Compound, Space group, Theory, Remark, Result
KFeI4, I222, r2SCAN+rVV10, -, unit cell volume 513.6 Å³; number of atoms in the cell 12; volume per atom 42.80 Å³
Y2MnNiSi2, P21/m, DFT-r2SCAN, -, volume of the conventional unit cell (12 atoms) 216.1 Å³; volume per atom 18.01 Å³
Hg₄Mg₂Se₅Te, "P3m1, #156", PET-OMat-S (machine-learned potential), -, unit-cell volume 366.2 Å³; number of formula units Z 1; volume per atom 30.52 Å³
Al₇N₅P₂, "R3m, #160", DFT-PBEsol, -, conventional cell volume (hexagonal axes) 534.6 Å³; number of atoms in the cell 42
MoO₆TeZn, "P2₁2₁2, #18", r2SCAN+rVV10, -, unit cell volume (18 atoms) 231.8 Å³
SSn, "P6₃mc, #186", DFT-r2SCAN, -, conventional cell volume 123.1 Å³; number of formula units Z 2
GeIrNb, "Pnma, #62", DFT-PBE, -, volume of the unit cell (Z = 4) 190.3 Å³; volume per atom 15.86 Å³
ordered MoS₀.₅Se₁.₅, "P3m1, #156", GFN1-xTB (tight binding), doubtful: it relaxed to a cell whose proportions differ from the given one's by over 8%, volume of the unit cell (6 atoms) 117.7 Å³
Ba3CaHf2O8, P-3m1, DFT-r2SCAN, -, volume of the unit cell 250.4 Å³; number of formula units Z 1
GdIS, "P2₁/c, #14", r2SCAN+D3, -, unit-cell volume 343.7 Å³; number of formula units Z 4
Hg₂S₂SeZn, "P1, #1", DFT-PBEsol, -, unit cell volume 289.9 Å³; number of formula units Z 2
InIrMn₂, "F4̄3m, #216", DFT-r2SCAN, not the ground state, unit cell volume 254.5 Å³; number of formula units Z 4
F₂FeO₈Sb₂V, "P1̄, #2", DFT-PBEsol, -, unit cell volume 179.0 Å³; number of atoms in the cell 14
CuPdTi₂, "Pmmm, #47", DFT-r2SCAN, -, volume of the conventional unit cell (4 atoms) 59.16 Å³; volume per atom 14.79 Å³
LiPd₂Sn, "Fm3̄m, #225", PET-MAD-S 1.6 (machine-learned potential), -, cell volume V (16 atoms) 249.8 Å³
CaSr₂Zn₉, "C2/m, #12", DFT-PBEsol, doubtful: it relaxed to a cell whose proportions differ from the given one's by over 8%, unit cell volume 459.5 Å³; number of atoms in the cell 24